First-principles data

DFT (r2SCAN) gives a (110)-oriented AlMn4Zr surface in F-43m, cubic (terminated by half a plane of Mn, with ZrMn2Al beneath) a specific surface energy of 1.7 J/m2.